First-principles data

W2Ta2Ge3Si5 (space group Pm); PBEsol; volume 14.5 Å³/atom